First-principles data

Compound & Symmetry & Case & measured & Functional & Calculated electronic band gap [eV] \\
\hline
WBO4 & Amm2 & - & - & DFT-r2SCAN & 1.02 \\
AgAu3Hg4S4 & P-1 & +3% biaxial strain in the (100) plane, other dimensions held & - & DFT-r2SCAN & 0.86 \\
K3MgBr5 & I4/mcm & - & - & DFT-HSE06 & 4.79 \\
magnesium orthosilicate & Fd-3m & -3% [111] uniaxial strain & unstrained Mg2SiO4 (forsterite, olivine, Pnma): band gap = 8.8 eV (approximate) & DD-RSH-CAM & 9.19 \\
Nb2AlC & R-3m & -1.5% biaxial strain in the (0001) plane & unstrained Nb2AlC (MAX phase): band gap = 0 eV (metallic, no gap) & DFT-HSE06 & 0.00 \\
Ge1 Si1 & Pmma & - & Si0.5Ge0.5 (alloy, amorphous): optical gap = 1.45 eV (film, hydrogenated a-Si,Ge:H, about 50 at.% Ge, glow discharge, Tauc plot) & WC & 0.30 \\
Al5 N4 Sb1 & R3m & - & - & DFT (LDA) & 0.00 \\
lithium manganese phosphate & Cmcm & - & - & DFT-HSE06 & 5.41 \\
YInTe2 & C2/m & - & - & DFT-HSE06 & 1.05 \\
Ba3 F10 Np1 & Cmcm & - & - & r2SCAN+U & 2.59 \\
Ag2 Cd1 Ge1 Se2 Te2 & C2 & -0.75% (100) biaxial strain & - & GW (G0W0@r2SCAN) & 0.63 \\
Al7S10 & R32 & - & - & DFT-r2SCAN & 3.09 \\